Formula	Symmetry	System	Theory	Remark	Result
CaAg2In	Fm-3m	(110) surface, 4.9 Å film	DFT-PBEsol	-	surface energy γ 0.7 J m⁻²
Pr₂O₂S (praseodymium oxysulphide)	P3̄m1	hole carriers	r²SCAN with spin–orbit coupling	-	Seebeck coefficient S at T = 300 K and doping concentration 1e+18 cm⁻³ 565 μV/K; Seebeck coefficient S at T = 300 K and doping concentration 1e+19 cm⁻³ 369 μV/K; Seebeck coefficient S at T = 300 K and doping concentration 1e+20 cm⁻³ 193 μV/K; Seebeck coefficient S at T = 300 K and doping concentration 1e+21 cm⁻³ 72 μV/K
CaAg2Bi2	Cmcm	-	r²SCAN+rVV10	metallic, and in good metals electrons carry most of the heat	Pugh ratio (K/G) 2.65; longitudinal wave speed c_L 2.87 km/s; shear wave velocity 1.44 km/s; Debye-averaged speed of sound 1.61 km/s; Debye temperature θ_D 164 K; glass limit of κ_lat 0.37 W/mK
YPtPdIn	P63mc	-	DFT-r2SCAN	-	ΔE_f -1.0 eV atom⁻¹
Li₄CaN₂	I4₁/amd	-	DFT-PBEsol	-	electron band mass 0.30 m_0
rock-salt lithium hydride	-	-	diffusion Monte Carlo on cohesion (with LDA's fixed nodes, against r²SCAN)	-	change in cohesive energy on going from DFT to diffusion QMC 0.04 eV atom⁻¹
C15H17F2NO2	P21	-	r²SCAN+rVV10	-	NN H–O separation 0.98 angstrom; NN C–H separation 1.08 angstrom; first-neighbor distance r(C–C) 1.34 angstrom; NN C–F separation 1.34 angstrom; NN C–O separation 1.42 angstrom; NN C–N separation 1.46 angstrom
NiTe₃	C2/m	-	r²SCAN+rVV10	-	volumetric mass density 7.54 g/cm^3; signed distance to the hull of all other phases (positive above) 107 meV per atom; E_coh 3.18 eV atom⁻¹; density of states at the Fermi energy 0.54 per eV per atom
UO₂Br	Cmcm	-	r²SCAN+rVV10	-	shear modulus of elasticity 31.8 GPa; tensile modulus 79.1 GPa; Poisson's ratio 0.24; volumetric mass density 7.00 g/cm^3; bulk modulus 30.4 GPa; universal anisotropic index 7.6
Sr₄AgO₆	P1̄	-	DFT-HSE06	-	calculated minimum direct band gap 1.55 eV
BaHfN₂(001) on top of InSe(0001) (P6̄m2)	-	-	r²SCAN+rVV10	-	work of separation 0.43 J m⁻²; d_min (film–substrate) 3.39 angstrom
GeRuSe	Pmn2₁	-	DFT-r2SCAN	-	largest electro-optic tensor element r_ij 3.91 pm/V; largest EO figure of merit n³r 394 pm/V; maximum electro-optic figure of merit n³r/ε (ε along the field) 13.1 pm/V
MnIrCuGa	F4̄3m	-	DFT-r2SCAN	-	unscreened free-carrier plasma energy ħω_p 4.47 eV; lowest bulk plasmon energy 15.20 eV; percentage of solar radiation absorbed by an opaque slab 42 %; luminous transmittance T_lum for a 10 nm thin film 23 %; average imaginary part of the interband relative permittivity (800–2500 nm) 33
Zr₄Mo	I4/m	-	DFT-PBEsol	-	net magnetization 0.0 μ_B/atom
TiSb₂(110) on top of AlGaN₂(100) [wurtzite (11-20)]	-	-	r²SCAN+rVV10	-	d_min (film–substrate) 2.00 angstrom; interface dipole barrier 0.83 eV
Bi3Al5O12	Ia-3d	Pb on Bi's site	r²SCAN with HSE06 band edges	-	number of unpaired electrons in the +1 charge state 0.00; number of unpaired electrons in the 0 charge state 1; number of unpaired electrons in the -1 charge state 0.00